Calculated properties

Formula, Space group, System, Functional, Result
AgInSn2, No. 123, "(110) facet, 7.0 Å film", HSE06, theoretical energy gap 0.0 eV
Tl3BSe3, P21/m, "Tl vacancy, site 2e at 0.19 0.25 0.02", r²SCAN+rVV10 with HSE06 band edges, charge-state transition level (0/−) referenced to the VBM 0.01 eV; charge-state transition level (0/−) under the CBM 1.22 eV
CTi3Zn, No. 221, -, r²SCAN, lowest ω_opt(Γ) (< 0 if imaginary) 163.4 cm-1
dhcp La, P63/mmc, "(10-12) surface, ending in La over 2 La", r²SCAN, surface energy 0.8 J/m^2